crystal	symmetry	case	theory	remark	result
YCuSe$_2$	P3m1	-	r2SCAN	-	refractive indices for light polarised (across c) 2.947; refractive indices for light polarised (along c) 2.888
CaAl$_4$O$_7$	Pnma	-	HSE06	-	computed least direct gap 5.77 eV
SrPd$_2$GaSn	P4/nmm	-	r2SCAN	-	unscreened plasma energy of free electrons 4.88 eV; least unscreened plasma energy over polarisations 4.09 eV; lowest plasmon 11.55 eV; plasmonic quality −ε1/ε2 at 633 nm 0.95; sunlight absorbed by an opaque piece 31 %; daylight through a 10 nm film 42 %
Fe$_{10}$OF$_{19}$	Amm2	-	r2SCAN+U	-	nearest neighbours (Fe–O) 1.94 Å; nearest neighbours (Fe–F) 1.98 Å
Y$_3$Ni$_6$Ge$_2$	Im$\bar{3}$m	-	r2SCAN	-	unscreened plasma energy of free electrons 1.49 eV; lowest plasmon 15.03 eV; plasmonic quality −ε1/ε2 at 633 nm 0.37; sunlight absorbed by an opaque piece 40 %; daylight through a 10 nm film 25 %; mean interband ε2 from 800 to 2500 nm 41
Ta$_2$NbCN$_2$	Pm	-	r2SCAN	-	density of states within about 0.2 eV of the Fermi level 0.212 states/eV per atom; Drude plasma energy (mean over directions) 3.622 eV; resistivity times mean free path, ρλ (mean over directions) 20.70 10⁻¹⁶ Ω m²
ScHfCo$_4$	F$\bar{4}$3m	-	r2SCAN	-	reflectance (450 nm) 58 %; reflectance (550 nm) 60 %; reflectance (633 nm) 63 %; reflectance (650 nm) 63 %
TiV$_2$O$_7$	Pa$\bar{3}$	-	r2SCAN	-	field gradient Vzz (Ti) 0.00 ×10²¹ V/m²; field gradient Vzz (V) 2.22 ×10²¹ V/m²; field gradient's asymmetry (V) 0.00; quadrupole coupling size (V) 2.79 MHz; highest NQR line (V) 0.597 MHz
PdPt$_5$	P4/mmm	-	r2SCAN	-	shear modulus 58.9 GPa; Young's modulus 164 GPa; Poisson ratio 0.39; density 19.7 g/cm³; hydrostatic bulk modulus 247 GPa
Ca$_3$ZnO	Pm$\bar{3}$m	(110) surface plane	r2SCAN	-	work function 2.66 eV
Cd$_2$ZnTeO$_6$	R3	-	r2SCAN	-	energy above hull 41 meV/atom; cohesive energy 3.63 eV/atom; density 7.24 g/cm³; formation energy with spin-orbit coupling -1.325 eV/atom
La$_3$WO$_6$(BO$_3$)	P6$_3$	-	r2SCAN	-	distance to the next valence band 0.00 eV
YIr on BeTe(001)	-	-	r2SCAN with HSE06 band edges	this method failed its lab check	electron barrier 1.37 eV; hole barrier 1.04 eV
Nb$_{12}$GaSn$_3$	Pmmm	-	r2SCAN	-	shear modulus 37.4 GPa; Young's modulus 105 GPa; Poisson ratio 0.40; density 8.74 g/cm³; hydrostatic bulk modulus 171 GPa; universal anisotropy index 0.41
ordered Zr$_{0.5}$Ti$_{1.5}$B	P$\bar{1}$	+1.5% biaxial strain in the (100) plane, other dimensions held	HSE06	-	density of states within about 0.4 eV of the Fermi level 0.453 states/eV per atom; energy relative to the unstrained cell 7.442 meV/atom; mean in-plane stress, positive in tension 5.494 GPa
CaScAuZn	P4mm	-	r2SCAN	-	elastic constant (C11) 96.8 GPa; elastic constant (C12) 49.2 GPa; elastic constant (C13) 42.6 GPa; elastic constant (C33) 109 GPa; elastic constant (C44) 36.8 GPa; elastic constant (C66) 50.5 GPa
LiSb$_3$O$_8$	P2$_1$/c	-	r2SCAN	-	bulk modulus 140 GPa
Ti$_2$PdCuGa$_2$	P$\bar{6}$m2	-	r2SCAN	-	elastic constant (C11) 277 GPa; elastic constant (C12) 113 GPa; elastic constant (C13) 77.3 GPa; elastic constant (C33) 213 GPa; elastic constant (C44) 56.3 GPa
ZrTi$_2$Ru	Immm	-	r2SCAN	-	shear modulus 72.3 GPa; Young's modulus 185 GPa; Poisson ratio 0.28; density 6.94 g/cm³; hydrostatic bulk modulus 141 GPa; universal anisotropy index 0.11
CsRbZnSe	F$\bar{4}$3m	-	r2SCAN+D3(BJ)-ATM	-	lowest optical phonon at the zone centre (negative if imaginary) 50.85 cm⁻¹; mean electronic relative permittivity 5.845; long-wavelength refractive index (mean over directions) 2.418; birefringence (extraordinary less ordinary index) 0.000
Rb$_3$Ce$_2$AcS$_6$	C2/m	-	HSE06	-	computed band gap 3.17 eV
AgAs$_{15}$	P$\bar{1}$	-	r2SCAN+rVV10	-	field gradient Vzz (Ag) -8.80 ×10²¹ V/m²; field gradient's asymmetry (Ag) 0.45
RbC$_4$O$_3$N$_2$H$_4$I	P2$_1$/c	-	HSE06	-	computed least direct gap 3.99 eV
Ba$_2$SiTe$_5$	Pnma	-	r2SCAN+rVV10	-	electrons per atom (filled shells, Ba 5p) 6.0; band centre from the valence band top (filled shells, Ba 5p) -14.08 eV; electrons per atom (filled shells, Si 3p) 2.5; electrons per atom (filled shells, Te 5s) 1.8; band centre from the valence band top (filled shells, Te 5s) -11.59 eV; electrons per atom (filled shells, Te 5p) 4.7